{"formula": "RhIrFe2Hf4", "sg": "P4/mmm", "xc": "PBEsol+DMFT", "Sommerfeld parameter γ [mJ/(mol K²)]": 37.848}